Simulation summary

We ran r2SCAN meta-GGA on a neutral rhodium-on-niobium antisite defect (RhNb) (next to 2 Nb, 2 Rh and 4 Ta) in Ta<sub>2</sub>Nb<sub>5</sub>Rh (I4/mmm, no. 139) (32-atom supercell) and found that its average DOS within approximately ±0.4 eV of the Fermi level is 0.797 states/eV per atom. We ran r2SCAN meta-GGA on SrFe<sub>2</sub>C<sub>2</sub> (I4/mmm, no. 139) and found that its plasma frequency is 1.43 eV, its RMS Fermi velocity is 2.21 ×10⁵ m/s, its product of resistivity and mean free path is 56.8 ×10⁻¹⁶ Ω m², its ħω_p,min is 0.92 eV, its plasma frequency along the direction where it is highest is 1.62 eV and its resistivity–mean free path product along the best axis is 45.3 ×10⁻¹⁶ Ω m². We ran r²SCAN+rVV10 on GaSn<sub>2</sub>Sb (I-42d, no. 122) and found that its ε<sub>2</sub>^inter(3 eV) is 19 and its ε<sub>2</sub>^inter(5 eV) is 7.5. When AsSeBr (P21/m) (on the lattice of AsSeCl) is calculated with HSE06+D3(BJ) (remark: without LO-TO splitting), the highest phonon wavenumber at q = 0 (without LO–TO splitting) is 282 cm⁻¹. When delafossite CuInO2 (R-3m) (at 300 K) is calculated with r2SCAN meta-GGA, the phonon frequency at which cumulative κ<sub>lat</sub> reaches 50% of the total is 61 cm⁻¹ and the phonon frequency at which cumulative κ<sub>lat</sub> reaches 90% of the total is 150 cm⁻¹. When electrons in BaInAsO (Pmc21) is calculated with HSE06 with spin–orbit coupling, the peak thermoelectric power factor per relaxation time at 300 K is 2.9 ×10¹⁰ W/(m K² s), the peak thermoelectric power factor per relaxation time at 600 K is 8.4 ×10¹⁰ W/(m K² s) and the peak thermoelectric power factor per relaxation time at 900 K is 16 ×10¹⁰ W/(m K² s). When TlOCl (Pmmn) is calculated with r²SCAN+D3(BJ) (remark: without LO-TO splitting), the highest phonon wavenumber at q = 0 (without LO–TO splitting) is 561 cm⁻¹. When a substitutional lithium impurity at the calcium site (LiCa) in CaMg<sub>2</sub>As<sub>2</sub> (P-3m1, no. 164) (growth conditions giving the lowest defect formation energy) is calculated with r²SCAN with HSE06 band edges, the defect formation energy at mid-gap is 0.20 eV. We ran r²SCAN with HSE06 band edges on F on O's site in Ba2P2TeO9 (P-1) (site 2i at 0.04 0.71 0.35, in the growth that favours it most) (remark: further charges may be stable) and found that its defect formation energy at mid-gap is 0.73 eV. We ran r²SCAN+rVV10 on KNaYCl5 (C2/c) and found that its EFG tensor eigenvalue V<sub>zz</sub> for K is -2.28 ×10²¹ V/m², its K quadrupolar asymmetry parameter η<sub>Q</sub> is 0.26, its size of the K NMR quadrupolar coupling C<sub>Q</sub> is 3.32 MHz, its highest nuclear quadrupole resonance frequency of potassium is 1.68 MHz, its EFG tensor eigenvalue V<sub>zz</sub> for Na is 0.68 ×10²¹ V/m² and its Na quadrupolar asymmetry parameter η<sub>Q</sub> is 0.30. When C15H15FN4O2S2 (P-1) is calculated with r2SCAN meta-GGA, the r²SCAN bandgap excluding SOC is 2.82 eV. We ran r²SCAN with spin–orbit coupling on electrons in Ca2GaNbO6 (C2/m) and found that its Seebeck coefficient α for a doping density of 1e+18/cm³ at 900 K is -804 μV K⁻¹, its Seebeck coefficient α for a doping density of 1e+19/cm³ at 900 K is -606 μV K⁻¹, its Seebeck coefficient α for a doping density of 1e+20/cm³ at 900 K is -409 μV K⁻¹ and its Seebeck coefficient α for a doping density of 1e+21/cm³ at 900 K is -222 μV K⁻¹. We ran r²SCAN+rVV10 on AuBrCl (P2<sub>1</sub>/c, no. 14) and found that its energy cost of exfoliation per unit area (ΔE<sub>exf</sub>) is 17.7 meV/Å^2, its E<sub>exf</sub> is 133 meV atom⁻¹, its work function W of the 2D sheet is 5.85 eV, its layer thickness between outermost atomic planes is 0.040 Å and its bulk interlayer spacing is 3.38 Å. We ran r2SCAN meta-GGA on Cu<sub>8</sub>Si (I4/mmm, no. 139) and found that its ħω_p is 7.5 eV, its square root of the mean-square Fermi velocity is 0.94 ×10⁶ m/s, its total DOS at the Fermi level (both spins) is 0.28 per eV per atom, its λ<sub>e</sub>-ph is 0.24, its transport electron-phonon coupling constant is 0.25 and its phonon energy at which the cumulative transport electron-phonon coupling reaches half its total is 18 meV. We ran r²SCAN+rVV10 on Rb<sub>3</sub>USb<sub>3</sub>Se<sub>8</sub> (R-3m, no. 166) and found that its unsigned on-site spin magnetic moment (U, w/ SOC) is 1.83 μ_B. We ran r²SCAN+rVV10 on C<sub>3</sub>HClS<sub>3</sub> (P2<sub>1</sub>/c, no. 14) and found that its formation energy is 0.14 eV per atom.